Calculated properties

ordered Mg0.5Zn0.5Te [No. 26] | DFT (PBEsol) | cell volume V (8 atoms) 244.8 Å³
LaNi5H6 [No. 156] | r2SCAN meta-GGA | cell volume V (12 atoms) 103.4 Å³ | volume per atom 8.620 Å³
MgSb2 [No. 71] | r2SCAN+rVV10 | cell volume V 310.3 Å³ | number of atoms in the cell 12 | volume per atom 25.86 Å³
WC-type MoN | PET-MAD-S 1.6 (machine-learned potential) | cell volume V (2 atoms) 20.19 Å³
Pb2P2O7 [C2/m] | MACE-MPA-0 (machine-learned potential) | cell volume V (22 atoms) 345.3 Å³ | volume per atom 15.70 Å³
NaCl-type BaO | SevenNet-l3i5 (machine-learned potential) | cell volume V (Z = 4) 176.7 Å³
Sb2S2Te [No. 139] | DFT (PBEsol) | cell volume V 244.7 Å³ | number of atoms in the cell 10
CuZnO2 [No. 115] | DFT (PBEsol) | cell volume V (Z = 1) 45.83 Å³ | volume per atom 11.46 Å³
Lu4O4NCl [P-3m1] | DFT (PBE) | cell volume V 150.9 Å³ | number of atoms in the cell 10
EuCl2 [No. 225] | r2SCAN+rVV10 | cell volume V 327.6 Å³ | number of atoms in the cell 12 | volume per atom 27.30 Å³
TaTi3Mo4 [Pmmm] | DFT (PBEsol) | cell volume V 124.6 Å³ | number of formula units Z 1
Ga5AlP3Sb3 [No. 156] | DFT (PBEsol) | cell volume V 290.5 Å³ | number of formula units Z 1 | volume per atom 24.21 Å³